## nickel gold fluoride NiAu₂F₈ in P2₁/c, monoclinic
HSE06 hybrid DFT results
largest magnitude of the magnetisation integrated over one Ni-centred atomic sphere: 1.76 μ_B

## magnesium nickel tungsten oxide MgNiW₂O₈ in P1, triclinic
HSE06 hybrid DFT results
largest magnitude of the magnetisation integrated over one Ni-centred atomic sphere: 1.72 μ_B